Calculated properties

r2SCAN+rVV10 gives SnPbO2 [Pma2] (1 + 1 superlattice) a mean distance from Sn to its 4 nearest neighbours of 2.242 Å.